{"compound": "Sc2SnN", "space_group": "P-3m1", "method": "r2SCAN meta-GGA", "total magnetic moment per atom [μ_B/atom]": 0.00}
{"compound": "Ti7Ta5C9", "space_group": "Cm", "method": "r2SCAN meta-GGA", "total magnetic moment per atom [μ_B/atom]": 0.00}
{"compound": "Mg3WO6", "space_group": "R-3", "method": "r2SCAN meta-GGA", "total magnetic moment per atom [μ_B/atom]": 0.00}
{"compound": "SnReS4", "space_group": "C2/m", "method": "r²SCAN+rVV10", "total magnetic moment per atom [μ_B/atom]": 0.44}